DFT results

When potassium tantalate [R-3, #148] is calculated with r2SCAN, the conventional cell volume (hexagonal axes, Z = 6) is 458.4 Å³. When Ru2VGe [Fm-3m, #225] is calculated with PBE0, the conventional cell volume is 212.5 Å³ and the number of atoms in the cell is 16. We ran HSE12s on RhCu5 [Cmmm, #65] and found that its conventional cell volume is 148.4 Å³, its number of atoms in the cell is 12 and its volume per atom is 12.37 Å³. When Zr5Ni4Al [P4/m, #83] is calculated with EAM (force field), the conventional cell volume is 169.1 Å³ and the number of formula units Z is 1. We ran r2SCAN+rVV10 on Ag2AlTeSe4 [P1] and found that its conventional cell volume (8 atoms) is 205.4 Å³. We ran r2SCAN on Sc6Te2S3 [C2/m, #12] and found that its conventional cell volume is 483.3 Å³, its number of atoms in the cell is 22 and its volume per atom is 21.97 Å³. We ran r2SCAN on PtCu6 [R-3, #148] and found that its conventional cell volume (hexagonal axes) is 253.9 Å³ and its number of atoms in the cell is 21. When Ru2CuSn [Ama2, #40] is calculated with r2SCAN, the conventional cell volume (Z = 20) is 1236 Å³. We ran r2SCAN on Rb3CaF6 [P-1, #2] and found that its conventional cell volume (Z = 1) is 200.7 Å³. We ran MACE-MPA-0 (machine-learned potential) on TiFeTe [F-43m, #216] and found that its conventional cell volume is 196.2 Å³ and its number of formula units Z is 4. We ran HSE06 on Ti4Si2CN [P-3m1] and found that its conventional cell volume is 98.87 Å³ and its number of formula units Z is 1. When ZnBe2Te3 [C2] is calculated with r2SCAN+rVV10, the conventional cell volume is 869.8 Å³ and the number of formula units Z is 6. We ran LDA on CoNiCu [P3m1, #156] and found that its conventional cell volume is 31.04 Å³, its number of formula units Z is 1 and its volume per atom is 10.35 Å³. When Ag3Sn [Cmcm, #63] is calculated with r2SCAN, the conventional cell volume is 307.4 Å³ and the number of atoms in the cell is 16. We ran r2SCAN on Cu3AsO4 [P-43m, #215] and found that its conventional cell volume (Z = 1) is 95.92 Å³. We ran r2SCAN on Cs2UO4 [I4/mmm] and found that its conventional cell volume is 290.4 Å³, its number of atoms in the cell is 14 and its volume per atom is 20.74 Å³. We ran r2SCAN on Ta2VC3 [C2/m] and found that its conventional cell volume (24 atoms) is 253.0 Å³ and its volume per atom is 10.54 Å³. When AgAl [Pmmn] is calculated with r2SCAN, the conventional cell volume (Z = 2) is 65.17 Å³. We ran GFN1-xTB (tight binding) on gallium arsenide and found that its conventional cell volume (Z = 4) is 192.8 Å³. When NaPS3 [C2/m] is calculated with PBE, the conventional cell volume (Z = 4) is 503.7 Å³ and the volume per atom is 25.19 Å³. When Cs2SiCl6 [Fm-3m, #225] is calculated with r2SCAN, the conventional cell volume is 1082 Å³ and the number of formula units Z is 4. When NpSnCl6 [R-3, #148] is calculated with r2SCAN+U, the conventional cell volume (hexagonal axes) is 727.0 Å³ and the number of formula units Z is 3. When tin dioxide [P6_222, #180] is calculated with PBE+D3, the conventional cell volume (Z = 3) is 206.3 Å³. We ran r2SCAN on CoAsTe [P2_13, #198] and found that its conventional cell volume (Z = 4) is 214.2 Å³. When Ru2Ga2Al [I4/mmm, #139] is calculated with r2SCAN, the conventional cell volume (Z = 2) is 137.0 Å³. When MgHfPdIn [F-43m, #216] is calculated with r2SCAN, the conventional cell volume is 304.0 Å³ and the number of atoms in the cell is 16. We ran r2SCAN on Ca2Ni2RhGe2 [Pmma, #51] and found that its conventional cell volume is 257.6 Å³ and its number of atoms in the cell is 14. When TaAsO [P21/c] is calculated with PBEsol, the conventional cell volume (12 atoms) is 181.7 Å³. We ran r2SCAN on Tl2AgF7 [Cmmm, #65] and found that its conventional cell volume (Z = 2) is 316.0 Å³. We ran PBE on KLaSn2O6 [P4/mmm] and found that its conventional cell volume (10 atoms) is 138.6 Å³. When SiGeN2O [P2_1, #4] is calculated with r2SCAN, the conventional cell volume (Z = 2) is 127.9 Å³. We ran PBE on BaCaTi2O6 [Pmm2, #25] and found that its conventional cell volume is 130.5 Å³ and its number of formula units Z is 1.